Computed values

[GGA-PBEsol] FeSi-type MnSi: conventional cell volume = 89.36 Å³, number of atoms in the cell = 8
[HSE06 hybrid DFT] Rb2MnBr4 (I4/mmm, tetragonal) (remark: not the ground state): conventional cell volume (Z = 2) = 496.9 Å³, volume per atom = 35.49 Å³
[DFT-LDA] Cd2ZnS2Te (I-4m2, tetragonal): conventional cell volume = 300.0 Å³, number of atoms in the cell = 12
[r2SCAN meta-GGA] Ca3Zr2O7 (Cmcm, orthorhombic): conventional cell volume (Z = 4) = 655.2 Å³
[PET-OMat-S (machine-learned potential)] 2H-AgCoO2 (P63/mmc, hexagonal): conventional cell volume (Z = 2) = 89.27 Å³, volume per atom = 11.16 Å³
[PET-OMAD-S (machine-learned potential)] In6PAs5 (P3m1, trigonal): conventional cell volume = 333.3 Å³, number of formula units Z = 1
[r2SCAN meta-GGA] YThN2 (R-3m, rhombohedral): conventional cell volume (hexagonal axes, Z = 3) = 192.4 Å³
[r2SCAN meta-GGA] ZnCuP (P-62m, hexagonal): conventional cell volume (Z = 3) = 125.6 Å³
[r2SCAN meta-GGA] Fe5B2Bi (I4/mcm, tetragonal): conventional cell volume (Z = 4) = 397.1 Å³, volume per atom = 12.41 Å³
[rVV10] GeSc2Se2Te2 (R3m): conventional cell volume (hexagonal axes, 21 atoms) = 574.7 Å³
[r2SCAN meta-GGA] Na2LiWO3F3 (R3, rhombohedral): conventional cell volume (hexagonal axes) = 367.4 Å³, number of atoms in the cell = 30
[PET-MAD-S 1.6 (machine-learned potential)] cubic PbTiO3: conventional cell volume (5 atoms) = 60.89 Å³